LDA gives tetragonal Co5NiTi4 in P4/mmm, tetragonal (remark: doubtful) a net magnetic moment of 0.66 μB/formula unit. r2SCAN predicts that Na5EuTaP4 in Cc has a net magnetic moment of 7.00 μB/formula unit. HSEsol predicts that rhombohedral Cd3K2RbSb3 in R32, rhombohedral has a magnetic moment of 0.00 μB per formula unit. r2SCAN gives orthorhombic BaMg2Te3 in Pmn21, orthorhombic a total spin moment of 0.00 μB per formula unit. LDA (VWN) gives MoTe2 in Pa-3 (remark: another spin order may be lower) a net magnetic moment of 1.83 μB per formula unit. r2SCAN gives tetragonal Co4Mn4Rh4Sb3Sn in P4/mmm, tetragonal a net moment per formula unit of 23.01 μB. LDA predicts that hexagonal CoCrGe in P63/mmc, hexagonal (remark: other calculations of this phase find no net moment) has a total magnetic moment per formula unit of 1.74 μB. LDA predicts that cubic LaZn2 in Fd-3m, cubic has a magnetic moment of 0.00 μB/formula unit. r2SCAN gives cubic Be4MnSc in F-43m, cubic a net moment per formula unit of 2.01 μB. r2SCAN predicts that LuF3 in P63/m has a magnetic moment of 0.00 μB/formula unit. r2SCAN+rVV10 predicts that hexagonal BiI6La in P-6, hexagonal has a magnetic moment of 0.00 μB/formula unit. r2SCAN gives monoclinic CoZnZr3 in C2/m, monoclinic a total spin moment of 0.00 μB/formula unit. r2SCAN predicts that CeAl8 in I4/mmm has a total spin moment per formula unit of 0.00 μB. r2SCAN predicts that tetragonal FeIr2Ti3 in P4/mmm, tetragonal has a net magnetisation of 0.00 μB per formula unit. r2SCAN+rVV10 predicts that MgAl2Ge2 in P-3m1 has a magnetic moment per formula unit of 0.00 μB. r2SCAN+rVV10 predicts that triclinic Ca3IrO5 in P-1, triclinic has a net magnetisation of 0.00 μB per formula unit. PBEsol gives hexagonal KN2O2Zr3 in P63mc, hexagonal a net magnetisation of 0.00 μB per formula unit. r2SCAN predicts that hexagonal Lu5NiPb3 in P63/mcm, hexagonal has a total magnetic moment per formula unit of 0.00 μB. r2SCAN predicts that monoclinic AgAt4Cs2Fr in Cm, monoclinic has a magnetic moment per formula unit of 0.00 μB. r2SCAN+rVV10 gives orthorhombic NSTa in Pmmn, orthorhombic a total spin moment of 0.00 μB per formula unit. LDA predicts that hexagonal iron selenide (FeSe) in P63/mmc, hexagonal (remark: other calculations of this phase find no net moment) has a magnetic moment of 1.84 μB per formula unit. r2SCAN predicts that orthorhombic Al4Gd in Imma, orthorhombic has a net magnetisation of 0.00 μB per formula unit. PBEsol gives trigonal CNNb4V2 in P-3m1, trigonal (remark: another spin order may be lower) a total magnetization per formula unit of 1.24 Bohr magnetons. r2SCAN gives tetragonal Ag6GeO8Se in I41/amd, tetragonal a magnetic moment of 0.00 μB per formula unit.